Experimentally, NaSbSe2 (β, NaCl type, high-temperature modification, Fm-3m) has a density of 4.68 g/cm³ (directly measured, not X-ray density). We ran r2SCAN+rVV10 on NaSbSe2 in R-3m, No. 166 and found that its density ρ is 4.95 g/cm^3, its signed distance to the hull of all other phases (positive above) is 24 meV per atom and its crystal binding energy relative to isolated atoms is 3.06 eV per atom.
When a-(Al2O3)0.905(HfO2)0.095 is calculated with r2SCAN+rVV10 (remark: a learned potential made the glass), the density ρ is 3.628 g/cm^3, the Young's modulus E is 170.985 GPa, the average cation coordination is 4.717, the mean bond distance is 1.831 angstrom and the formation energy per atom (E_form) is -3.255 eV per atom.
We ran r2SCAN meta-GGA on the ordered AlAs0.875P0.125(3 1 1) surface in F-43m, No. 216 and found that its surface energy per unit area is 1.13 J/m².
We ran HSE06+SOC on free carriers (electrons) in CaHfP2O8 in C2/m, No. 12 and found that its peak thermoelectric power factor per relaxation time at 300 K is 5.1 ×10¹⁰ W/(m K² s), its peak thermoelectric power factor per relaxation time at 600 K is 15 ×10¹⁰ W/(m K² s) and its peak thermoelectric power factor per relaxation time at 900 K is 23 ×10¹⁰ W/(m K² s).
We ran HSE06+SOC on OsSc4Cl4 in C2/c, No. 15 and found that its thermopower S (undoped, T = 600 K) is 396 μV K⁻¹ and its thermopower S (undoped, T = 900 K) is 352 μV K⁻¹.
When Pd3Ni2Ti4 in C2/m, No. 12 is calculated with r2SCAN meta-GGA, the number of 3d electrons per titanium atom in filled states is 2.9, the occupied Ti 3d band centre relative to EF is -1.97 eV, the number of 3d electrons per nickel atom in filled states is 8.8, the occupied Ni 3d band centre relative to EF is -2.04 eV, the number of 4d electrons per palladium atom in filled states is 9.2 and the occupied Pd 4d band centre relative to EF is -3.90 eV.
We ran r2SCAN meta-GGA on Al5CuRhLa in Imm2, No. 44 and found that its absorption cross section per unit volume of a small sphere in water from 400 to 700 nm is 15 μm²/μm³ and its absorption cross section per unit volume of a small sphere in water from 700 to 1350 nm is 5.3 μm²/μm³.
We ran r2SCAN+rVV10 on C9H13NO2S in P21, No. 4 and found that its mh at 3° to [100] is 10 mₑ, its mh* along b is 11 mₑ and its hole eff. mass (3° from ab-plane normal) is 34 mₑ.
We ran r2SCAN meta-GGA on VSc2C2 in C2/c, No. 15 and found that its real part of the dielectric function at 633 nm is 5.9 and its imaginary part of the dielectric function at 633 nm is 8.5.
We ran r2SCAN meta-GGA on RuNiCaP2 in I-4m2, No. 119 and found that its (ρλ)_max (worst transport axis) is 24.1 ×10⁻¹⁶ Ω m².
We ran r2SCAN meta-GGA on ZrCo2Ga3 in P6/mmm and found that its bulk modulus is 150 GPa.
When Zn migration by the vacancy mechanism in Zn2GeO4 in R-3 (charge: 2, path: the easiest that leads in all three directions) is calculated with r2SCAN on a learned potential's paths, the Em (3D) is 1.13 eV.